| crystal | space group | theory | remark | result |
|---|---|---|---|---|
| Mg$_{2}$HgZn$_{3}$Te$_{6}$ | P3m1, trigonal | DFT (PBEsol) | - | cell volume V (12 atoms) 369.6 Å³ |
| NaCaBi | P$\bar{6}$2m, hexagonal | r2SCAN+rVV10 | - | cell volume V 269.8 Å³; number of formula units Z 3; volume per atom 29.98 Å³ |
| WNbO$_{4}$ | Cmmm, orthorhombic | PET-OMat-S (machine-learned potential) | doubtful: it relaxed to a cell whose proportions differ from the given one's by over 8% | cell volume V (12 atoms) 148.4 Å³; volume per atom 12.36 Å³ |
| CaHfTiPt$_{2}$ | I$\bar{4}$m2, tetragonal | vdW-DF | - | cell volume V 223.9 Å³; number of atoms in the cell 10; volume per atom 22.39 Å³ |
| CdZnSi$_{2}$S$_{6}$ | R3, rhombohedral | DFT (PBEsol) | - | cell volume V (hexagonal axes) 552.5 Å³; number of formula units Z 3; volume per atom 18.42 Å³ |
| rock salt lead(II) selenide | - | DFT (r2SCAN) | - | cell volume V (8 atoms) 235.8 Å³ |
| RbCrTeO6 | P312 | vdW-DF2 | - | cell volume V 150.2 Å³; number of formula units Z 1 |
| AgAuCuSbTe$_{4}$ | P222, orthorhombic | PET-MAD-S 1.6 (machine-learned potential) | - | cell volume V 220.0 Å³; number of formula units Z 1; volume per atom 27.50 Å³ |
| K2Sr6Cd7Ge39 | R3 | r2SCAN+rVV10 | - | cell volume V (hexagonal axes, Z = 3) 3883 Å³ |
| ZnZr4N2S | P-6m2 | DFT (r2SCAN) | - | cell volume V 124.5 Å³; number of atoms in the cell 8 |
| Pb7O4(BO3)Br3 | C2/c | r2SCAN+rVV10 | - | cell volume V 3023 Å³; number of formula units Z 8 |
| SrPd$_{4}$Sb$_{2}$ | I4/mcm, tetragonal | r2SCAN+rVV10 | - | cell volume V 564.2 Å³; number of formula units Z 4 |
| Nb$_{4}$AuAl | Cmmm, orthorhombic | DFT (r2SCAN) | - | cell volume V (Z = 2) 208.7 Å³; volume per atom 17.39 Å³ |
| Bi$_{6}$ZrO$_{12}$ | R$\bar{3}$, rhombohedral | DFT (r2SCAN) | - | cell volume V (hexagonal axes) 872.1 Å³; number of atoms in the cell 57 |
| coloradoite (mercuric telluride) | - | DFT (r2SCAN) | - | cell volume V 284.8 Å³; number of formula units Z 4 |
| CaCr$_{2}$GeO$_{6}$ | Cc, monoclinic | PBE+U | - | cell volume V (40 atoms) 459.2 Å³; volume per atom 11.48 Å³ |
| Sr$_{2}$Pt$_{3}$AgIn$_{4}$ | P$\bar{4}$m2, tetragonal | DFT (r2SCAN) | - | cell volume V (10 atoms) 238.4 Å³; volume per atom 23.84 Å³ |
| VB$_{3}$ | C2/m, monoclinic | DFT (LDA) | - | cell volume V (16 atoms) 119.1 Å³ |
| double perovskite cesium sodium iron chloride | Fm$\bar{3}$m, cubic | r2SCAN+rVV10 | - | cell volume V (40 atoms) 1078 Å³ |
| Lu2HfSnS6 | Fdd2 | r2SCAN+rVV10 | - | cell volume V (Z = 8) 1921 Å³; volume per atom 24.01 Å³ |
| KZnSO$_{4}$F | C2/c, monoclinic | r2SCAN+D3(BJ)-ATM | - | cell volume V (32 atoms) 411.3 Å³ |
| CaInO$_{2}$Cl | C2/m, monoclinic | DFT (r2SCAN) | - | cell volume V 363.3 Å³; number of formula units Z 4; volume per atom 18.16 Å³ |
| Ag$_{5}$Au$_{3}$ | P2/m, monoclinic | DFT (PBEsol) | - | cell volume V (Z = 1) 134.1 Å³ |
| TiMoTaSe6 | P3m1 | rVV10 | - | cell volume V 198.7 Å³; number of formula units Z 1; volume per atom 22.08 Å³ |